Computed values

tetragonal YLuAl2O6 (space group I-42m, tetragonal) by MACE-MPA-0 (machine-learned potential) => cell volume (Z = 2) 202.3 Å³
monoclinic C4F12O5Sb2 (space group C2/c, monoclinic) by HSE06+D3(BJ) => cell volume 1342 Å³, number of atoms in the cell 92, volume per atom 14.59 Å³
tetragonal Pb4HgS3Se2 (space group I4mm, tetragonal) by r²SCAN-L => cell volume (20 atoms) 538.9 Å³
tetragonal RbCuSe (space group P4/nmm, tetragonal) by r²SCAN+rVV10 => cell volume 144.5 Å³, number of atoms in the cell 6
orthorhombic CoGa2Al (space group Cmcm, orthorhombic) by r²SCAN => cell volume 222.1 Å³, number of formula units Z 4
monoclinic InScAlN3 (space group Cm, monoclinic) by PET-OMat-S+D3(BJ) (machine-learned potential) => cell volume 318.7 Å³, number of atoms in the cell 24, volume per atom 13.28 Å³
tetragonal KIr2Ge2 (space group I4/mmm, tetragonal) by r²SCAN => cell volume 197.4 Å³, number of formula units Z 2
cubic CeOTe (space group F-43m, cubic) by PBE+D3(BJ) => cell volume 297.7 Å³, number of atoms in the cell 12, volume per atom 24.81 Å³